First-principles data

| Formula | Symmetry | Theory | Result |
|---|---|---|---|
| Fe2 I8 K1 Rb1 | No. 12 | r2SCAN+U+rVV10 shifted to the HSE06 gap | theoretical energy difference ΔE (absorption onset minus band gap) 0.10 eV; absorption threshold for vertical transitions at α = 10 μm⁻¹ 2.43 eV; 589 nm absorption coefficient due to k-conserving transitions 0.00 per μm; photovoltaic efficiency limit of a 0.5 μm film from direct optical transitions 15.5 % |
| Na2 O4 Rh1 Tl1 | No. 10 | r2SCAN with spin–orbit coupling | bandgap (r2SCAN, SOC included) 1.06 eV |